Computed values

* film of rhombohedral Ni₃S₂(101̄1) on cubic SrTiO₃(100): r²SCAN+rVV10 (remark: this method failed a lab check: work of separation) ideal work of separation 1.11 J/m2
* Al₀.₄₉Si₀.₃₂Hf₀.₁₉O₁.₂₇₆N₀.₃₁₉ glass: r²SCAN with HSE06's shift (remark: a learned potential made the glass) calculated Tauc gap energy ET 4.873 eV, n (λ = 633 nm) 1.833